At the G0W0 from HSE06 with spin-orbit coupling level, CaMg3Cd2Bi4 in P2/m (start: HSE06) shows a margin of the class by G0W0 of 0.63 eV, an inversion energy by G0W0 (negative if inverted) of -0.80 eV and a lasting inversion energy by G0W0 of -0.63 eV.